DFT results

Pb2MnWO6 [Fm-3m] by r²SCAN+U => unit cell volume (Z = 4) 531.6 Å³